First-principles data

Mg<sub>3</sub>Hg<sub>4</sub>Se<sub>2</sub>Te<sub>5</sub> (R3m, #160), 6 GPa; HSE06 hybrid DFT; volume strain ε<sub>V</sub> -10.75 %
Ba2PtBi5 (I4mm); r²SCAN+rVV10; width of the hyperbolic region 0.00 eV; average interband ε₂ between 800 and 2500 nm 40
filled β-Mn-type Mo<sub>3</sub>Pd<sub>2</sub>N; r2SCAN meta-GGA; λ<sub>ep</sub> 0.26; partial λ of the lowest three phonon branches relative to λ<sub>tot</sub> 5 %; critical temperature for superconductivity 0.00 K; T<sub>c</sub> (anisotropic) 0.00 K; phonon-enhanced Sommerfeld coefficient 4.5 mJ/(K² mol of formula units); N_↑(E<sub>F</sub>) + N_↓(E<sub>F</sub>) 0.25 per eV per atom
ordered PdBr<sub>2.5</sub>Cl<sub>0.5</sub> (Amm2, #38); HSE06 hybrid DFT; largest magnitude of the magnetisation integrated over one Pd-centred atomic sphere 0.57 Bohr magnetons; largest magnitude of the magnetisation integrated over one Br-centred atomic sphere 0.12 Bohr magnetons; largest magnitude of the magnetisation integrated over one Cl-centred atomic sphere 0.12 Bohr magnetons
TmPdZn (P-62m, #189); r2SCAN meta-GGA; G-modulus 26.4 GPa; E 72.9 GPa; Poisson's coefficient ν 0.38; mass per unit volume 10.1 g/cc; K 102 GPa; universal anisotropy index (5G_V/G<sub>R</sub> + K<sub>V</sub>/K<sub>R</sub> − 6) 0.45
La<sub>2</sub>MgFeC (P4/mmm, #123); r2SCAN meta-GGA; average La Bader charge 1.09 e; average Mg Bader charge -0.36 e; average Fe Bader charge -0.14 e; average C Bader charge -1.68 e
ordered Ba<sub>0.5</sub>Sr<sub>0.5</sub>SeO<sub>3</sub> (R-3, #148), substitutional Sb impurity at the Se site, 1 in every 8 substituted; HSE06 hybrid DFT (remark: doubtful: the result may have an error that comes from the set-up or the analysis); largest local magnetic moment (spin contribution) 0.156 Bohr magnetons
BaSO4 (Pnma); vdW-DF2; bulk elastic modulus 54 GPa; vs experiment: bulk modulus = 53 GPa (barite, isotropic polycrystalline average)